DFT results

Calculations on orthorhombic CrOF (Cmcm) with r2SCAN+U+rVV10 (remark: elastically unstable) yield a C11 of 327 GPa, a C12 of 7.7 GPa, a C13 of 37.5 GPa, a C22 of 38.1 GPa, a C23 of 27.3 GPa and a C33 of 276 GPa.
Calculations on MnSc2TiO6 (P21/c) with r2SCAN+U yield a C44 of 83.4 GPa, a C55 of 84.7 GPa, a C66 of 66.3 GPa, a C15 of -20.7 GPa, a C25 of -12.9 GPa and a C35 of -4.3 GPa.
Calculations on orthorhombic Y4GaCSb (Cmcm) with r2SCAN yield a C44 of 30.8 GPa, a C55 of 74.3 GPa and a C66 of 34.1 GPa.
With r2SCAN+rVV10, we obtain for C3H12Li2N6O7S (C2/c) a C46 of -1.0 GPa.
With r2SCAN, we obtain for orthorhombic Gd3RuO7 (Cmcm) a C11 of 302 GPa, a C12 of 113 GPa, a C13 of 126 GPa, a C22 of 202 GPa, a C23 of 59.4 GPa and a C33 of 284 GPa.
Calculations on triclinic BaNb2F12 (P1) with r2SCAN yield a C45 of -2.0 GPa, a C46 of 0.3 GPa and a C56 of -0.1 GPa.
Calculations on ZrTaNb4 (C2/m) with r2SCAN yield a C11 of 203 GPa, a C12 of 127 GPa, a C13 of 134 GPa, a C22 of 234 GPa, a C23 of 114 GPa and a C33 of 212 GPa.
With r2SCAN, we obtain for Ti2CuZn6 (Cmmm) a C11 of 205 GPa, a C12 of 81.3 GPa, a C13 of 58.5 GPa, a C22 of 145 GPa, a C23 of 81.5 GPa and a C33 of 166 GPa.
With r2SCAN+U, we obtain for tetragonal Ca4MnO5 (I4/m) a C11 of 230 GPa, a C12 of 76.3 GPa, a C13 of 66.7 GPa, a C33 of 230 GPa, a C44 of 78.1 GPa and a C66 of 77.3 GPa.
With r2SCAN, we obtain for orthorhombic ZnGaON (Pmc2_1) a C11 of 267 GPa, a C12 of 127 GPa, a C13 of 101 GPa, a C22 of 254 GPa, a C23 of 89.7 GPa and a C33 of 291 GPa.
With r2SCAN, we obtain for monoclinic Ba3PdIn (C2/m) a C46 of -2.3 GPa.
Calculations on Sr2MnSi2O7 melilite with r2SCAN+U yield a C11 of 145 GPa, a C12 of 82.3 GPa, a C13 of 57.6 GPa, a C33 of 139 GPa, a C44 of 35.4 GPa and a C66 of 48.0 GPa.
Calculations on rhombohedral CaIn2SnO6 (R3) with r2SCAN yield a C11 of 269 GPa, a C12 of 139 GPa, a C13 of 102 GPa, a C33 of 215 GPa, a C44 of 64.8 GPa and a C14 of 6.6 GPa.
Calculations on orthorhombic NbCoPd (Cmcm) with r2SCAN yield a C11 of 209 GPa, a C12 of 200 GPa, a C13 of 142 GPa, a C22 of 313 GPa, a C23 of 128 GPa and a C33 of 316 GPa.
With r2SCAN, we obtain for monoclinic Ca7Ge2NbN9 (P2_1/m) a C44 of 50.2 GPa, a C55 of 69.4 GPa, a C66 of 62.9 GPa, a C15 of -13.7 GPa, a C25 of 7.5 GPa and a C35 of -27.5 GPa.
With r2SCAN+U, we obtain for triclinic MgMn5O9F (P1) a C45 of 1.7 GPa, a C46 of -0.4 GPa and a C56 of 19.8 GPa.
Calculations on cubic Sr4As2Te (Fd-3m) with r2SCAN+rVV10 yield a C11 of 33.8 GPa, a C12 of 29.0 GPa and a C44 of 11.2 GPa.
Calculations on tetragonal HfNiRu2B (P4/mmm) with r2SCAN yield a C11 of 472 GPa, a C12 of 137 GPa, a C13 of 128 GPa, a C33 of 439 GPa, a C44 of 97.9 GPa and a C66 of 119 GPa.
Calculations on RuSn2 (I4/mcm) with r2SCAN yield a C11 of 232 GPa, a C12 of 87.3 GPa, a C13 of 86.8 GPa, a C33 of 214 GPa, a C44 of 66.2 GPa and a C66 of 70.4 GPa.
Calculations on orthorhombic CaZnO2 (Pnma) with r2SCAN yield a C11 of 182 GPa, a C12 of 57.5 GPa, a C13 of 30.0 GPa, a C22 of 255 GPa, a C23 of 74.5 GPa and a C33 of 242 GPa.
Calculations on tetragonal ordered Ba0.75Sr0.25Zn (P4/mmm) with r2SCAN yield a C11 of 42.6 GPa, a C12 of 15.0 GPa, a C13 of 15.1 GPa, a C33 of 42.4 GPa, a C44 of 18.1 GPa and a C66 of 19.8 GPa.
With r2SCAN, we obtain for trigonal Hg2ZnS3 (P3m1) a C11 of 87.1 GPa, a C12 of 46.2 GPa, a C13 of 47.4 GPa, a C33 of 114 GPa, a C44 of 16.3 GPa and a C14 of -7.6 GPa.
Calculations on Sr2SnGeSe5 (Cmc21) with r2SCAN+rVV10 yield a C11 of 85.5 GPa, a C12 of 32.0 GPa, a C13 of 36.3 GPa, a C22 of 52.9 GPa, a C23 of 25.7 GPa and a C33 of 51.6 GPa.
Calculations on tetragonal FrSrAs (P4/nmm) with r2SCAN+rVV10 yield a C11 of 38.4 GPa, a C12 of 7.9 GPa, a C13 of 13.9 GPa, a C33 of 34.1 GPa, a C44 of 4.5 GPa and a C66 of 17.1 GPa.
With r2SCAN+rVV10, we obtain for monoclinic Ba2SiS4 (P2_1/m) a C46 of -2.8 GPa.
Calculations on C12H12CdI2N6 (P-1) with r2SCAN+rVV10 yield a C44 of 12.0 GPa, a C55 of 6.0 GPa, a C66 of 6.7 GPa, a C14 of -2.7 GPa, a C15 of 1.5 GPa and a C16 of -2.3 GPa.
Calculations on trigonal Ba3MnTi2O8 (P-3m1) with r2SCAN+U yield a C11 of 132 GPa, a C12 of 59.1 GPa, a C13 of 47.9 GPa, a C33 of 222 GPa, a C44 of 35.6 GPa and a C14 of 4.9 GPa.
Calculations on orthorhombic YOsB4 (Pbam) with r2SCAN yield a C11 of 520 GPa, a C12 of 110 GPa, a C13 of 116 GPa, a C22 of 518 GPa, a C23 of 117 GPa and a C33 of 474 GPa.
With r2SCAN+rVV10, we obtain for triclinic C9H16B9NO (P-1) a C11 of 20.6 GPa, a C12 of 7.1 GPa, a C13 of 9.6 GPa, a C22 of 19.3 GPa, a C23 of 5.2 GPa and a C33 of 25.1 GPa.
With r2SCAN, we obtain for Ba2In3Ge2 (C2/m) a C44 of 21.5 GPa, a C55 of 11.0 GPa, a C66 of 19.4 GPa, a C15 of -11.5 GPa, a C25 of -1.6 GPa and a C35 of -2.5 GPa.
With r2SCAN, we obtain for orthorhombic SrAg2BSe4 (I222) a C11 of 85.4 GPa, a C12 of 48.1 GPa, a C13 of 36.9 GPa, a C22 of 128 GPa, a C23 of 38.3 GPa and a C33 of 66.0 GPa.
With r2SCAN+U, we obtain for Ni2(O3)(SO4) (Pmn21) a C44 of 49.4 GPa, a C55 of 17.5 GPa and a C66 of 54.2 GPa.